{"formula": "Mn2Co5", "sg": "C2/m", "xc": "PBEsol", "unit cell volume [Å³]": 144.8, "number of formula units Z": 2}
{"formula": "BaCu2O2", "sg": "#141", "xc": "r2SCAN+rVV10", "unit cell volume (Z = 4) [Å³]": 323.8}
{"formula": "Fe2SiO6", "sg": "#136", "xc": "r2SCAN+U", "unit cell volume (18 atoms) [Å³]": 167.9}
{"formula": "Ba2Y4Se5S", "sg": "#12", "xc": "SevenNet-l3i5 (machine-learned potential)", "unit cell volume [Å³]": 650.1, "number of atoms in the cell": 24}
{"formula": "Sb4Se3Te3", "sg": "#12", "xc": "PET-OMat-S (machine-learned potential)", "unit cell volume (20 atoms) [Å³]": 648.1}
{"formula": "BaAg2MoS4", "sg": "#23", "xc": "HSE06", "remark": "not the ground state", "unit cell volume (16 atoms) [Å³]": 396.0, "volume per atom [Å³]": 24.75}
{"formula": "FeSb2O4", "sg": "P42/mbc", "xc": "vdW-DF3-opt2", "unit cell volume [Å³]": 425.3, "number of atoms in the cell": 28}
{"formula": "TiPt7", "sg": "I4/mmm", "xc": "PET-OMat-S (machine-learned potential)", "unit cell volume (16 atoms) [Å³]": 247.7}